Simulation summary

compound, space group, method, cell volume [Å³], number of atoms in the cell
Ru6BSi2, P-62m, HSEsol, 107.2, 9